Calculated properties

| compound | space group | functional | unit cell volume (8 atoms) [Å³] | volume per atom [Å³] |
|---|---|---|---|---|
| Pd3Au | I4/mmm | HSE06 | 124.7 | 15.59 |